Computed values

When GdCoC [P42/mmc] is calculated with DFT (r2SCAN), the dNN(Co–C) is 1.82 Å and the dNN(Gd–C) is 2.54 Å.

We ran DFT (r2SCAN) on Mg3Rh4Sn4 [Immm, No. 71] and found that its dNN(Rh–Sn) is 2.60 Å and its dNN(Mg–Rh) is 2.81 Å.

When cryolite-type Na3CrF6 is calculated with r²SCAN+U, the dNN(Cr–F) is 1.91 Å and the dNN(Na–F) is 2.21 Å.

When Y5GeP4 [I4/m, No. 87] is calculated with DFT (r2SCAN), the dNN(Y–P) is 2.80 Å and the dNN(Y–Ge) is 2.85 Å.

When VMo5B4 [P4/m, No. 83] is calculated with DFT (r2SCAN), the dNN(B–B) is 1.90 Å, the dNN(Mo–B) is 2.34 Å and the dNN(V–B) is 2.39 Å.

We ran DFT (r2SCAN) on CsYCdF6 [Imma, No. 74] and found that its dNN(Cd–F) is 2.16 Å, its dNN(Y–F) is 2.16 Å and its dNN(Cs–F) is 2.90 Å.

We ran DFT (r2SCAN) on Na4CuAuAs2 [C2/m, No. 12] and found that its dNN(Cu–As) is 2.34 Å, its dNN(Au–As) is 2.50 Å and its dNN(Na–As) is 3.00 Å.

We ran r²SCAN+rVV10 on C17H16Br2N2O2Zn [P-1, No. 2] and found that its dNN(Zn–O) is 1.98 Å.